rutile TaO2 in P42/mnm by r2SCAN meta-GGA => states at Fermi level with spin-orbit coupling 0.38 per eV per atom, cohesive energy with spin-orbit coupling 7.20 eV/atom
rhombohedral Y3Co7Cu2 in R-3m by r2SCAN meta-GGA => nearest neighbours (Co–Co) 2.43 Å, nearest neighbours (Co–Cu) 2.49 Å, nearest neighbours (Y–Cu) 2.83 Å, nearest neighbours (Y–Co) 2.86 Å